First-principles data

## Ag2CdSiSe4 (space group I-42m), Se vacancy
DD-RSH-CAM results
(2+/0) transition level above the valence band: 0.80 eV
(2+/0) transition level below the conduction band: 1.00 eV
acceptor ionization energy (0/1-): 1.25 eV
(0/1-) acceptor level below the conduction band: 0.55 eV

## CaF2 (calcium difluoride) (space group Fm-3m), complex of a F-site vacancy and Na substituting for Ca
HSE06 results
(1+/0) donor level above the valence band: 0.73 eV
donor ionization energy (1+/0): 8.73 eV
acceptor ionization energy (0/1-): 8.32 eV
(0/1-) acceptor level below the conduction band: 1.13 eV
(1-/2-) double acceptor level above the valence band: 9.25 eV
(1-/2-) double acceptor level below the conduction band: 0.20 eV

## 4H-carborundum, complex of P substituting for C and As substituting for Si
r2SCAN results
remark: As_Si–P_C(+2) can rearrange into a lower defect; As_Si–P_C(0) can rearrange into a lower defect
(2+/0) transition level above the valence band: 2.08 eV

## ZnGa2S4 (zinc gallium sulfide) (space group P-42m), Ga self-interstitial
r2SCAN with HSE06 band edges results
(3+/1+) transition level above the valence band: 1.97 eV
(3+/1+) transition level below the conduction band: 1.20 eV
(1+/0) donor level above the valence band: 2.77 eV
donor ionization energy (1+/0): 0.40 eV
acceptor ionization energy (0/1-): 3.02 eV
(0/1-) acceptor level below the conduction band: 0.15 eV

## Ge3As2Se6 (space group R-3m), Se-site vacancy, on the 6c site with fractional coordinates (0, 0, 0.19)
r2SCAN+rVV10 with HSE06 band edges results
remark: further charges may be stable
(2+/0) transition level above the valence band: 0.03 eV
(2+/0) transition level below the conduction band: 0.54 eV

## Cu2In2Se3S (space group C2), In antisite on the Cu site
HSE06 results
remark: further charges may be stable
(2+/1+) double donor level above the valence band: 0.85 eV
(2+/1+) double donor level below the conduction band: 0.03 eV
(1+/0) donor level above the valence band: 0.88 eV
donor ionization energy (1+/0): 0.00 eV

## HfZrO4 (space group Pc), Al on Zr's site next to Y on Hf's site, an ordered alloy
PBE0 results
(0/2-) transition level above the valence band: 1.87 eV

## AuOF (space group R-3), O-site vacancy
DD-RSH-CAM results
remark: further charges may be stable
acceptor ionization energy (0/1-): 3.91 eV
(0/1-) acceptor level below the conduction band: 1.29 eV

## zinc-blende ZnS (space group F-43m), Ge on S's site
r2SCAN with HSE06 band edges results
(1+/0) donor level above the valence band: 1.26 eV
donor ionization energy (1+/0): 2.12 eV
(1-/2-) double acceptor level above the valence band: 2.71 eV
(1-/2-) double acceptor level below the conduction band: 0.66 eV

## Mg5SeS4 (space group I4/mmm), interstitial Se
DD-RSH-CAM results
(2+/1+) double donor level above the valence band: 0.53 eV
(2+/1+) double donor level below the conduction band: 3.58 eV
(1+/0) donor level above the valence band: 1.04 eV
donor ionization energy (1+/0): 3.07 eV
(0/2-) transition level above the valence band: 3.86 eV
(0/2-) transition level below the conduction band: 0.25 eV

## BiTeI (space group P21/m), Te on Bi's site
r2SCAN+rVV10 with HSE06 band edges results
(1-/3-) transition level above the valence band: 1.53 eV
(1-/3-) transition level below the conduction band: 0.20 eV

## amorphous Si2N2O, La substituting for Si, average over sites
HSE06 results
remark: this method failed its lab check in oxides; a learned potential made the glass
acceptor ionization energy (0/1-): 0.86 eV
(0/1-) acceptor level below the conduction band: 3.83 eV

## KCa4(BO3)3 (space group Ama2), H interstitial
r2SCAN with HSE06 band edges results
(1+/1-) transition level above the valence band: 3.76 eV
(1+/1-) transition level below the conduction band: 2.73 eV

## Ca4MgSi2N6 (space group Fddd), N-site vacancy, 16f lattice site located at 0.12, 0.49, 0.12
HSE06 results
(3+/2+) triple donor level above the valence band: 0.33 eV
(3+/2+) triple donor level below the conduction band: 3.31 eV
(2+/1+) double donor level above the valence band: 0.61 eV
(2+/1+) double donor level below the conduction band: 3.04 eV
(1+/0) donor level above the valence band: 2.67 eV
donor ionization energy (1+/0): 0.98 eV

## MgZn3O4 (space group Cm), F substituting for O, Wyckoff position 2a (0.56, 0, 0.22)
r2SCAN with HSE06 band edges results
(1+/0) donor level above the valence band: 3.02 eV
donor ionization energy (1+/0): 0.05 eV

## amorphous Ta2O5, H substituting for O, average over sites
r2SCAN results
remark: the same calculation in HSE06 failed its lab check; a learned potential made the glass
(1+/0) donor level above the valence band: 3.59 eV
acceptor ionization energy (0/1-): 3.65 eV
(1+/1-) transition level above the valence band: 3.62 eV

## Rb2PtCl6 (rubidium chloroplatinate) (space group Fm-3m), O substituting for Cl
r2SCAN+rVV10 with HSE06 band edges results
acceptor ionization energy (0/1-): 3.07 eV
(0/1-) acceptor level below the conduction band: 0.09 eV

## Cs2RbGe2Br7 (space group C2/m), Ge-site vacancy
r2SCAN+rVV10 with HSE06 band edges results
remark: further charges may be stable
(1-/2-) double acceptor level above the valence band: 0.38 eV
(1-/2-) double acceptor level below the conduction band: 1.39 eV

## monoclinic ZrO2 (space group P21/c), La on Zr's site next to Si on Zr's site
PBE0 results
acceptor ionization energy (0/1-): 1.53 eV

## amorphous La2Si2O7, Ce substituting for La, average over sites
HSE06 results
remark: this method failed its lab check; a learned potential made the glass; the carrier often lies away from the defect
acceptor ionization energy (0/1-): 5.18 eV
(0/1-) acceptor level below the conduction band: 0.65 eV

## M'-yttrium orthotantalate, Ta antisite on the Y site
r2SCAN with HSE06 band edges results
(1-/2-) double acceptor level above the valence band: 5.09 eV
(1-/2-) double acceptor level below the conduction band: 0.59 eV
(2-/3-) triple acceptor level above the valence band: 5.53 eV

## Lu3ScO6 (space group R-3), interstitial H
HSE06 results
(1+/1-) transition level above the valence band: 3.68 eV
(1+/1-) transition level below the conduction band: 2.27 eV

## scheelite-type ScVO4 (space group I41/a), F on O's site
HSE06 results
remark: further charges may be stable
(1+/0) donor level above the valence band: 2.18 eV
donor ionization energy (1+/0): 1.79 eV

## rhombohedral Sb2Te3 (space group R-3m), F on Te's site, site 3a at 0 0 0
r2SCAN+rVV10 with HSE06 band edges results
(1+/1-) transition level above the valence band: 0.19 eV
(1+/1-) transition level below the conduction band: 0.25 eV

## MgCdTe2 (space group Cm), Cd on Te's site
HSE06 results
remark: further charges may be stable
(2+/0) transition level above the valence band: 1.37 eV
(2+/0) transition level below the conduction band: 1.02 eV
acceptor ionization energy (0/1-): 2.21 eV
(0/1-) acceptor level below the conduction band: 0.18 eV

## amorphous HfO2, S on O's site, mean over sites
r2SCAN results
remark: the same calculation in HSE06 failed its lab check; a learned potential made the glass
(2+/1+) double donor level above the valence band: 2.07 eV
(1+/0) donor level above the valence band: 0.86 eV
acceptor ionization energy (0/1-): 4.03 eV
(2+/0) transition level above the valence band: 1.46 eV

## Y2ZnO4 (space group C2/m), interstitial O
HSE06 results
(2+/0) transition level above the valence band: 0.56 eV
(2+/0) transition level below the conduction band: 4.07 eV
(0/2-) transition level above the valence band: 1.28 eV
(0/2-) transition level below the conduction band: 3.35 eV

## ScPSe3S (space group P-1), Br on Se's site, site 2i at 0.41 0.26 0.37
r2SCAN+rVV10 with HSE06 band edges results
(1+/0) donor level above the valence band: 1.21 eV
donor ionization energy (1+/0): 0.79 eV
acceptor ionization energy (0/1-): 1.38 eV
(0/1-) acceptor level below the conduction band: 0.62 eV

## TbSF (space group P4/nmm), interstitial H
DD-RSH-CAM results
remark: 4f levels left out
(1+/0) donor level above the valence band: 2.61 eV
donor ionization energy (1+/0): 0.02 eV

## HgCdS2 (space group Pna2_1), H interstitial
r2SCAN+rVV10 with HSE06 band edges results
(1+/0) donor level above the valence band: 1.31 eV
donor ionization energy (1+/0): 0.01 eV

## Sc2TeO6 (scandium tellurate) (space group P4_2/mnm), N substituting for O, on the 8j site with fractional coordinates 0.31, 0.31, 0.35
HSE06 results
(1+/0) donor level above the valence band: 0.71 eV
donor ionization energy (1+/0): 3.63 eV
acceptor ionization energy (0/1-): 2.19 eV
(0/1-) acceptor level below the conduction band: 2.16 eV

## Cd2Ge2As3P (space group C2), P-site vacancy
r2SCAN+rVV10 with HSE06 band edges results
acceptor ionization energy (0/1-): 0.32 eV
(0/1-) acceptor level below the conduction band: 0.49 eV